Computed values

Calculations on the crystalline NbW/a-HfO2 interface, with 2 interfacial O atoms per nm² with r²SCAN (remark: a learned potential made the glass) yield a work function of the parted electrode of 4.779 eV and a unrelaxed work of separation of 2.958 J/m².
With r²SCAN, we obtain for the crystalline Pt3Ti/a-ZrO2 interface (remark: a learned potential made the glass) a work function of the parted electrode of 4.163 eV and a unrelaxed work of separation of 3.619 J/m².
Calculations on the crystalline Ru3Pd/a-ZrO2 interface, with 4.5 interfacial O atoms per nm² with r²SCAN (remark: a learned potential made the glass) yield a work function of the parted electrode of 5.884 eV and a unrelaxed work of separation of 1.937 J/m².
Calculations on the Pd3Rh/a-HfO2 interface with r²SCAN (remark: a learned potential made the glass) yield a work function of the parted electrode of 4.864 eV and a unrelaxed work of separation of 1.350 J/m².
With r²SCAN, we obtain for the Tl3Ti/a-HfSiO4 interface (remark: a learned potential made the glass) a work function of the parted electrode of 3.594 eV and a unrelaxed work of separation of 0.335 J/m².
Calculations on crystalline Mo3YC4 on amorphous ZrO2 with 4.5 O/nm² between them with r²SCAN (remark: a learned potential made the glass) yield a work function of the parted electrode of 4.159 eV.
With r²SCAN, we obtain for the Zr3Mg/a-HfO2 interface (remark: a learned potential made the glass) a work function of the parted electrode of 3.457 eV and a unrelaxed work of separation of 2.694 J/m².
Calculations on the Ba3Ca/a-HfO2 interface with r²SCAN (remark: a learned potential made the glass) yield a work function of the parted electrode of 2.42 eV.
With r²SCAN, we obtain for the largely disordered NiTi/a-Al2O3 interface, with 4.5 interfacial O atoms per nm² (remark: a learned potential made the glass) a work function of the parted electrode of 3.850 eV.
With r²SCAN, we obtain for the CaRe/a-Al2O3 interface (remark: a learned potential made the glass) a work function of the parted electrode of 2.754 eV and a unrelaxed work of separation of 2.658 J/m².
Calculations on the Y3Ir/a-HfO2 interface with r²SCAN (remark: a learned potential made the glass) yield a work function of the parted electrode of 2.928 eV.
Calculations on crystalline W3Ta on amorphous HfO2 with 2 O/nm² between them with r²SCAN (remark: a learned potential made the glass) yield a work function of the parted electrode of 4.709 eV and a unrelaxed work of separation of 3.973 J/m².